DFT results

cubic Ru₂HfSi [Fm3̄m]; r2SCAN; magnetization M 0.00 μB/atom